Computed values

crystal  symmetry  functional  E − E(C2221) [meV per atom]
SiSe₂  P-3m1  PBEsol+D3(BJ)  -171.4